{"compound": "Ti6CuTeSe", "space_group": "P-6, hexagonal", "method": "SevenNet-l3i5 (machine-learned potential)", "formation energy [eV/atom]": -0.5}
{"compound": "CuAsF6", "space_group": "C2/m, monoclinic", "method": "DFT (r2SCAN)", "As NQCC (absolute value) [MHz]": 0.665, "highest As NQR frequency [MHz]": 0.362}
{"compound": "NiPtGeO6", "space_group": "P-31c", "method": "r2SCAN+U", "root-mean-square displacement of Ni along one axis at 298 K [Å]": 0.066, "root-mean-square displacement of Pt along one axis at 298 K [Å]": 0.052, "root-mean-square displacement of Ge along one axis at 298 K [Å]": 0.062, "root-mean-square displacement of O along one axis at 298 K [Å]": 0.072}
{"compound": "Hf3C2N", "space_group": "I4/mmm, tetragonal", "method": "SevenNet-l3i5 (machine-learned potential)", "lowest ω_opt(Γ) (< 0 if imaginary) [1/cm]": 111.6}
{"compound": "Hf3Ni3PdAs4", "space_group": "Pm", "method": "DFT (r2SCAN)", "elastic stiffness C44 [GPa]": 72.2, "elastic stiffness C55 [GPa]": 62.0, "elastic stiffness C66 [GPa]": 75.6, "elastic stiffness C15 [GPa]": 1.0, "elastic stiffness C25 [GPa]": -1.7, "elastic stiffness C35 [GPa]": -16.2}
{"compound": "ZrMn6GaGe5", "space_group": "P-6m2, hexagonal", "method": "DFT (r2SCAN)", "remark": "metallic, and in good metals electrons carry most of the heat", "Pugh's ductility index (B/G)": 1.38, "speed of sound (longitudinal) [km s⁻¹]": 5.96, "transverse sound velocity [km s⁻¹]": 3.62, "Debye velocity [km s⁻¹]": 4.00, "Θ_D [K]": 491, "minimum phonon thermal conductivity [W/m·K]": 1.3}
{"compound": "Zr6CoGa2", "space_group": "P-62m, hexagonal", "method": "DFT (r2SCAN)", "ρ_calc [g/cm3]": 6.94, "energy above the lowest-energy combination of other phases [meV per atom]": 13, "cohesive energy [eV/atom]": 5.35, "electronic DOS g(E_F) [per eV per atom]": 0.92}
{"compound": "C10H9N", "space_group": "P21/c, monoclinic", "method": "r2SCAN+rVV10", "Bader volume averaged over C sites [Å3]": 10.3, "Bader volume averaged over H sites [Å3]": 6.4, "Bader volume averaged over N sites [Å3]": 16.8}
{"compound": "Cs3LaTe2O9", "space_group": "P63/mmc, hexagonal", "method": "DFT (r2SCAN)", "zz component of the La electric-field-gradient tensor in its principal axis system [×10²¹ V/m²]": 8.34, "η of the EFG at La": 0.00, "La NQCC (absolute value) [MHz]": 41.6, "highest La NQR frequency [MHz]": 8.91, "zz component of the Te electric-field-gradient tensor in its principal axis system [×10²¹ V/m²]": 1.85, "η of the EFG at Te": 0.00}
{"compound": "Zr3N4", "space_group": "Pnma", "system": "interstitial Zr, in equilibrium with the phases into which the crystal would decompose", "method": "r2SCAN with HSE06 band edges", "ΔE_f(q = +2) with the Fermi energy at the VBM [eV]": 2.82}
{"compound": "C6H3Li2N3O7", "space_group": "P21", "system": "electrons", "method": "r2SCAN + SOC", "900 K Seebeck coefficient when doped to 1e+18 carriers per cubic centimeter [uV/K]": -771, "900 K Seebeck coefficient when doped to 1e+19 carriers per cubic centimeter [uV/K]": -573, "900 K Seebeck coefficient when doped to 1e+20 carriers per cubic centimeter [uV/K]": -374, "900 K Seebeck coefficient when doped to 1e+21 carriers per cubic centimeter [uV/K]": -174}
{"compound": "LiNb6Cl19", "space_group": "Pmma, orthorhombic", "system": "V_Li defect", "method": "r2SCAN+rVV10 with HSE06 band edges", "(-/0) defect level above the top of the valence band [eV]": 0.25, "(-/0) defect level below the bottom of the conduction band [eV]": 1.43}